Computed values

We ran HSEsol on Ti5Nb2O14 (space group Cmmm, #65) and found that its computed band gap is 0.58 eV.

When InGa3VSb5 (space group R3m) is calculated with HSE06 hybrid DFT, the maximum spin magnetic moment on a single atom is 2.260 μ_B.

When KCaHfSbO6 (space group F-43m, #216) is calculated with r2SCAN meta-GGA, the 3p orbital population per K atom (occupied states) is 6.0, the normalized first moment of the occupied K 3p projected density of states about the VBM is -11.06 eV, the 5d orbital population per Hf atom (occupied states) is 1.8, the normalized first moment of the occupied Hf 5d projected density of states about the VBM is -3.26 eV, the 5s orbital population per Sb atom (occupied states) is 0.6 and the normalized first moment of the occupied Sb 5s projected density of states about the VBM is -7.89 eV.

We ran r2SCAN meta-GGA on Ca2AlSi2 (space group P4/mbm) and found that its E_form is -0.46 eV per atom.

When MoSI (space group F-43m, #216) is calculated with r2SCAN meta-GGA, the ρ is 5.90 g/cm3, the decomposition energy ΔEd (compound minus competing phases) is -3 meV/atom and the cohesive energy of the solid is 4.01 eV per atom.

When Hf5FeRh4 (space group P4/mmm, #123) is calculated with r2SCAN meta-GGA, the net spin moment is 0.00 μ_B/atom.

When interstitial O in SnGe3O8 (space group Immm) (in the growth that favours it most) is calculated with r2SCAN with HSE06 band edges, the defect formation energy at the valence band maximum (q = +2) is 3.65 eV, the defect formation energy at the valence band maximum (q = +1) is 3.22 eV, the defect formation energy at the valence band maximum (q = 0) is 4.23 eV, the defect formation energy at the valence band maximum (q = -1) is 7.66 eV and the defect formation energy at the valence band maximum (q = -2) is 10.67 eV.

When FeRh2Se4 (space group Cm, #8) is calculated with HSE06 hybrid DFT, the computed band gap is 0.31 eV.

When Hf2AuSb3 (space group P-4m2, #115) is calculated with r2SCAN meta-GGA, the 5d orbital population per Hf atom (occupied states) is 3.1, the occupied Hf 5d band center relative to the Fermi level is -2.46 eV, the 5d orbital population per Au atom (occupied states) is 9.6, the occupied Au 5d band center relative to the Fermi level is -5.20 eV, the 5s orbital population per Sb atom (occupied states) is 1.6 and the occupied Sb 5s band center relative to the Fermi level is -9.51 eV.

We ran r2SCAN+U on Sr3MgCoO6 (space group C2/c) and found that its Co quadrupolar coupling magnitude is 132 MHz and its max. NQR freq. (Co) is 25.4 MHz.

When Sc6Ge2SeS3 (space group C2/m) is calculated with r2SCAN meta-GGA, the CIELAB lightness L* is 69, the a* (CIELAB colour) is -1, the yellowness (b*) is 4 and the CIELAB chroma C* is 4.

When Mg3HgS2Te2 (space group P3m1, #156) is calculated with PET-OMat-S (machine-learned potential), the bulk modulus B0 is 40 GPa.

We ran r2SCAN meta-GGA on Sr2ZrSe4 (space group P2_1/c, #14) and found that its mean atomic volume is 27.9 A^3/atom.

We ran r2SCAN+U shifted to the HSE06 gap on V2O3F3 (space group P1, #1) and found that its RI at 589 nm (vibration direction 34° from a) is 1.98, its real part of the refractive index at 589 nm with the electric field 13° off the b axis is 2.02 and its refractive index at 589 nm at 33° to the c axis is 2.19.

When MnFe2 (space group Immm) is calculated with r2SCAN meta-GGA, the plasma frequency is 3.45 eV, the root-mean-square Fermi velocity is 2.85 ×10⁵ m/s, the product of resistivity and mean free path is 13.4 ×10⁻¹⁶ Ω m², the minimum plasma frequency is 2.68 eV, the maximum plasma energy ħω_p is 3.82 eV and the resistivity × MFP along the best axis is 11.5 ×10⁻¹⁶ Ω m².

We ran r2SCAN meta-GGA on a random mixed crystal of Y0.5Mg0.5B2 (space group P6/mmm, #191) and found that its average Y–B nearest-neighbor distance is 2.64 angstrom and its average Mg–B nearest-neighbor distance is 2.61 angstrom.

When ZnAl4As4Se (space group R3m, #160) (600 K) is calculated with r2SCAN meta-GGA, the κph is 10 W m-1 K-1, the κL (isotopically pure) is 10 W m-1 K-1, the lattice contribution to the thermal conductivity with 100 nm grains is 6.1 W m-1 K-1, the phonon thermal diffusivity is 5.9 mm²/s, the ρc_v is 1.76 MJ/(m³ K) and the heat-capacity-weighted anharmonic linewidth-to-frequency ratio in percent is 1.3.

When CsSbPoO6 (space group Imma, #74) is calculated with r2SCAN meta-GGA, the average net Bader charge per Cs atom is 0.91 e, the average net Bader charge per Sb atom is 3.13 e, the average net Bader charge per Po atom is 3.05 e and the average net Bader charge per O atom is -1.18 e.

We ran r2SCAN meta-GGA on InF2 (space group C2/m, #12) and found that its E_hull is 0.0 meV/atom, its cohesive energy of the solid is 3.89 eV per atom and its ρ is 5.71 g/cm3. Experiment gives InF2 (phase not stated) a density of 6.1 g/cm³.

When F on S's site in 3R-WS2 (space group R3m) (site 3a at 0 0 0.42) is calculated with r2SCAN+rVV10 with HSE06 band edges, the ε(1+/0) − Ev is 0.79 eV, the Ec − ε(1+/0) is 0.82 eV, the ε(0/1-) − Ev is 1.25 eV and the Ec − ε(0/1-) is 0.36 eV.

We ran optB88-vdW on Sr2Ag4ZnSn3 (space group P-4m2) and found that its N(E) within ~0.4 eV of EF is 0.451 states/eV per atom.

We ran r2SCAN+U on Li4Ni5O10 (space group P-1, #2) and found that its energy offset ΔE to the next same-spin valence band is 0.03 eV.

When Sc3S4 (space group I4/mmm, #139) is calculated with r2SCAN meta-GGA, the ρ is 3.17 g/cm3, the decomposition energy ΔEd (compound minus competing phases) is 49 meV/atom, the cohesive energy of the solid is 5.57 eV per atom and the electronic density of states at the Fermi level N(EF) is 0.26 per eV per atom.

We ran r2SCAN+SOC on blödite (Na2Mg(SO4)2·4H2O) and found that its spin splitting of the valence band is 0.00 meV, its valence-band spin-splitting coefficient α is 0.00 eV Å, its spin-splitting energy ΔE (CB) is 0.00 meV and its k-linear conduction-band spin-splitting coefficient is 0.00 eV Å.